crystal & space group & theory & remark & result \\
\hline
Ba2FeTeO6 & Fm-3m, no. 225 & GGA-PBEsol & - & unit cell volume 545.3 Å³; number of atoms in the cell 40; volume per atom 13.63 Å³ \\
K2NiF4-type Sr2MnO4 & - & GGA-PBEsol & not the ground state & unit cell volume (Z = 2) 176.0 Å³ \\
hcp Re & - & r2SCANh & - & unit cell volume 29.16 Å³; number of atoms in the cell 2 \\
Mn3Fe2O6 & C2/m, no. 12 & r2SCAN+U+rVV10 & - & unit cell volume 239.1 Å³; number of atoms in the cell 22 \\
LaAsTe & Pnma & GGA-PBE & - & unit cell volume (12 atoms) 345.8 Å³; volume per atom 28.82 Å³ \\
CuCrSi2O6 & C222 & PBE+U & - & unit cell volume 292.8 Å³; number of formula units Z 2; volume per atom 14.64 Å³ \\
In4B3P7 & Cm & PET-OMat-S+D3(BJ) (machine-learned potential) & - & unit cell volume 514.3 Å³; number of atoms in the cell 28 \\
TaF4 & I4/mmm, no. 139 & optB86b-vdW & - & unit cell volume (10 atoms) 130.7 Å³ \\
BaCoSi2O6 & I4/mmm, no. 139 & r2SCAN+rVV10 & - & unit cell volume (Z = 4) 540.4 Å³ \\
CsRbSe & F-43m, no. 216 & BEEF-vdW & - & unit cell volume 597.6 Å³; number of formula units Z 4; volume per atom 49.80 Å³ \\
Ti2CAs & P63/mmc & r²SCAN & - & unit cell volume (8 atoms) 106.1 Å³ \\
Ir7Zn & Fm-3m & PET-MAD-S 1.6 (machine-learned potential) & - & unit cell volume 452.2 Å³; number of atoms in the cell 32 \\